Calculations on a U-site vacancy in Ba2CaUO6 [C2/m] (in the growth that favours it most) with r2SCAN with HSE06 band edges (remark: further charges may be stable) yield a formation energy with Fermi level at valence band top (charge +4) of 1.29 eV, a formation energy with Fermi level at valence band top (charge +3) of 1.47 eV, a formation energy with Fermi level at valence band top (charge +2) of 2.48 eV, a formation energy with Fermi level at valence band top (charge +1) of 4.67 eV, a formation energy with Fermi level at valence band top (charge 0) of 6.50 eV and a formation energy with Fermi level at valence band top (charge -1) of 8.57 eV.
Calculations on a C atom occupying a P lattice site in luzonite-type InGa3P4 (in the growth that favours it most) with r2SCAN with HSE06 band edges yield a formation energy with Fermi level at valence band top (charge 0) of 2.67 eV and a formation energy with Fermi level at valence band top (charge -1) of 2.73 eV.
With r2SCAN with HSE06 band edges, we obtain for a Si-on-Ga antisite defect in MgGa2SiN4 [I-42m] (in the growth that favours it most) a formation energy with Fermi level at valence band top (charge +1) of -2.36 eV and a formation energy with Fermi level at valence band top (charge 0) of 1.78 eV.
With r2SCAN with HSE06 band edges, we obtain for interstitial H in BaHf(PO4)2 [C2/m] (in the growth that favours it most) (remark: further charges may be stable) a formation energy with Fermi level at valence band top (charge +1) of -2.16 eV, a formation energy with Fermi level at valence band top (charge 0) of 3.00 eV and a formation energy with Fermi level at valence band top (charge -1) of 6.74 eV.
Calculations on an Y-site vacancy in yttrium scandate [P6_3cm] (site 4b at 1/3 2/3 0.04, in the growth that favours it most) with r2SCAN with HSE06 band edges yield a formation energy with Fermi level at valence band top (charge -3) of 11.05 eV.
With r2SCAN with HSE06 band edges, we obtain for a native O interstitial in calcium orthostannate [Pbam] (in the growth that favours it most) a formation energy with Fermi level at valence band top (charge +2) of 0.47 eV, a formation energy with Fermi level at valence band top (charge +1) of 0.85 eV, a formation energy with Fermi level at valence band top (charge 0) of 1.89 eV, a formation energy with Fermi level at valence band top (charge -1) of 4.88 eV and a formation energy with Fermi level at valence band top (charge -2) of 7.56 eV.
With r2SCAN with HSE06 band edges, we obtain for interstitial O in α-ZnP2O6 [C2/c] (in the growth that favours it most) (remark: further charges may be stable) a formation energy with Fermi level at valence band top (charge +2) of 1.65 eV, a formation energy with Fermi level at valence band top (charge +1) of 1.90 eV, a formation energy with Fermi level at valence band top (charge 0) of 3.84 eV, a formation energy with Fermi level at valence band top (charge -1) of 7.12 eV and a formation energy with Fermi level at valence band top (charge -2) of 10.37 eV.
Calculations on a Cl atom occupying an O lattice site in tetragonal scheelite lutetium niobate (in the growth that favours it most) with r2SCAN with HSE06 band edges yield a formation energy with Fermi level at valence band top (charge 0) of 2.67 eV and a formation energy with Fermi level at valence band top (charge -1) of 6.99 eV.
With r2SCAN with HSE06 band edges, we obtain for Pb on Bi's site in Bi2Te2O5(TeO3)2 [P21/c] (site 4e at 0.35 0.61 0.92, in the growth that favours it most) (remark: further charges may be stable) a formation energy with Fermi level at valence band top (charge -1) of 2.08 eV.
Calculations on a Sr atom occupying an Ag lattice site in AGGS [I-4] (in the growth that favours it most) with r2SCAN with HSE06 band edges yield a formation energy with Fermi level at valence band top (charge +1) of -0.08 eV, a formation energy with Fermi level at valence band top (charge -1) of 4.44 eV, a formation energy with Fermi level at valence band top (charge -2) of 7.48 eV and a formation energy with Fermi level at valence band top (charge -3) of 10.34 eV.
Calculations on a N atom occupying an O lattice site in triclinic CaSi2O5 (site 2i at 0.48 0.28 0.12, in the growth that favours it most) with r2SCAN with HSE06 band edges yield a formation energy with Fermi level at valence band top (charge +2) of 0.33 eV, a formation energy with Fermi level at valence band top (charge 0) of 2.55 eV and a formation energy with Fermi level at valence band top (charge -1) of 4.57 eV.
With r2SCAN+rVV10 with HSE06 band edges, we obtain for Er on Sr's site in Sr4SeS3 [C2/m] (site 4i at 0.37 0 0.13, in the growth that favours it most) a formation energy with Fermi level at valence band top (charge +1) of -2.52 eV and a formation energy with Fermi level at valence band top (charge 0) of 0.70 eV.
Calculations on Ba vacancy in CaAl2Si2-type BaCd2As2 [P-3m1] (in the growth that favours it most) with r2SCAN+rVV10 with HSE06 band edges yield a formation energy with Fermi level at valence band top (charge 0) of 1.59 eV, a formation energy with Fermi level at valence band top (charge -1) of 1.60 eV and a formation energy with Fermi level at valence band top (charge -2) of 1.66 eV.
With r2SCAN+rVV10 with HSE06 band edges, we obtain for a Zn-site vacancy in MgZnSe2 [P3m1] (in the growth that favours it most) a formation energy with Fermi level at valence band top (charge +3) of 1.35 eV, a formation energy with Fermi level at valence band top (charge +2) of 1.18 eV, a formation energy with Fermi level at valence band top (charge 0) of 2.45 eV, a formation energy with Fermi level at valence band top (charge -1) of 2.91 eV and a formation energy with Fermi level at valence band top (charge -2) of 4.43 eV.
With r2SCAN+rVV10 with HSE06 band edges, we obtain for a S-site vacancy in HgCd2S3 [Cc] (site 4a at 0.37 0.42 0.12, in the growth that favours it most) (remark: further charges may be stable) a formation energy with Fermi level at valence band top (charge +2) of -0.20 eV and a formation energy with Fermi level at valence band top (charge 0) of 1.46 eV.
With r2SCAN with HSE06 band edges, we obtain for a F atom occupying an O lattice site in CaY2ZrO6 [R3] (site 9b at 0.06 0.67 0.27, in the growth that favours it most) (remark: further charges may be stable) a formation energy with Fermi level at valence band top (charge +1) of -4.00 eV and a formation energy with Fermi level at valence band top (charge 0) of 1.22 eV.